DFT results

PET-OMAD-S (machine-learned potential) predicts that Ru2 V1 Zn1 (P4/mmm) has a c$_{44}$ of 90.48 GPa, a Voigt-Reuss-Hill Poisson ratio ν$_{VRH}$ of 0.317, a speed of sound (longitudinal, polycrystalline) of 5.912 km/s, a polycrystalline shear wave velocity of 3.058 km/s and a Debye temperature (elastic) of 432.9 K. PET-OMat-S (machine-learned potential) gives As5 In7 P1 Sb1 (R3m) a c$_{44}$ of 21.08 GPa, a Voigt-Reuss-Hill Poisson ratio ν$_{VRH}$ of 0.285, an empirical-model Hv of 3.568 GPa, a speed of sound (longitudinal, polycrystalline) of 3.876 km/s, a polycrystalline shear wave velocity of 2.124 km/s and a Debye temperature (elastic) of 226.5 K. Stillinger-Weber (force field) predicts that Hg1 Te4 Zn3 (P3m1) has a c$_{44}$ of 15.73 GPa, a Voigt-Reuss-Hill Poisson ratio ν$_{VRH}$ of 0.334, a speed of sound (longitudinal, polycrystalline) of 3.416 km/s, a polycrystalline shear wave velocity of 1.707 km/s and a Debye temperature (elastic) of 184.3 K. PBEsol predicts that Cr11 Si5 (Pm$\bar{3}$m) (remark: doubtful) has a c$_{44}$ of 107.3 GPa, a maximum local spin moment of 1.017 μB, a Voigt-Reuss-Hill Poisson ratio ν$_{VRH}$ of 0.352, a speed of sound (longitudinal, polycrystalline) of 6.935 km/s, a polycrystalline shear wave velocity of 3.315 km/s and a Debye temperature (elastic) of 493.8 K. PET-OMAD-S (machine-learned potential) gives Be4 Cd1 S5 (I$\bar{4}$m2) a c$_{44}$ of 53.75 GPa, a Voigt-Reuss-Hill Poisson ratio ν$_{VRH}$ of 0.268, a speed of sound (longitudinal, polycrystalline) of 6.769 km/s, a polycrystalline shear wave velocity of 3.810 km/s and a Debye temperature (elastic) of 501.5 K. PBEsol predicts that Au1 Ga1 Li1 Sc1 (F$\bar{4}$3m) has a c$_{44}$ of 86.95 GPa, a Voigt-Reuss-Hill Poisson ratio ν$_{VRH}$ of 0.272, a speed of sound (longitudinal, polycrystalline) of 4.540 km/s, a polycrystalline shear wave velocity of 2.542 km/s and a Debye temperature (elastic) of 335.1 K. r²SCAN gives Be1 N4 Sc2 Si1 (I$\bar{4}$2m) (on the lattice of BeAl2SiN4) a c$_{44}$ of -63.20 GPa. r²SCAN predicts that Ga2 Rh2 Sn1 (P$\bar{3}$m1) has a c$_{44}$ of 27.32 GPa, a Voigt-Reuss-Hill Poisson ratio ν$_{VRH}$ of 0.360, a speed of sound (longitudinal, polycrystalline) of 4.696 km/s, a polycrystalline shear wave velocity of 2.197 km/s and a Debye temperature (elastic) of 286.9 K. MACE-MPA-0 (machine-learned potential) predicts that Mg5 Se2 Te3 (I$\bar{4}$m2) has a c$_{44}$ of 19.55 GPa, a Voigt-Reuss-Hill Poisson ratio ν$_{VRH}$ of 0.343, a speed of sound (longitudinal, polycrystalline) of 4.153 km/s, a polycrystalline shear wave velocity of 2.030 km/s and a Debye temperature (elastic) of 215.7 K.